DFT results

When HfTi₃B₄C₂ (R3m, rhombohedral) is calculated with DFT-r2SCAN, the unit cell volume (hexagonal axes, 30 atoms) is 288.9 Å³.
We ran r2SCAN+rVV10 on TlAgCdCl6 (P-31c) and found that its unit cell volume is 448.4 Å³ and its number of atoms in the cell is 18.
We ran PET-OMat-S (machine-learned potential) on vacancy-ordered double perovskite Cs₂PtCl₆ and found that its unit cell volume is 1185 Å³ and its number of formula units Z is 4.
We ran DFT-PBEsol on MgPbS₂ (P4/mmm, tetragonal) and found that its unit cell volume (4 atoms) is 88.87 Å³ and its volume per atom is 22.22 Å³.
When CuGeBi (F-43m) is calculated with optB88-vdW, the unit cell volume is 270.8 Å³ and the number of atoms in the cell is 12.
When In3AlNSb3 (Amm2) is calculated with DFT-PBEsol, the unit cell volume (Z = 2) is 441.7 Å³ and the volume per atom is 27.61 Å³.
When RbH₈ScN₄ (P4/n, tetragonal) is calculated with DFT-PBEsol, the unit cell volume (28 atoms) is 293.4 Å³.
When Zn₃Ge₇P₆ (P4̄m2, tetragonal) is calculated with DFT-r2SCAN, the unit cell volume (Z = 1) is 329.9 Å³.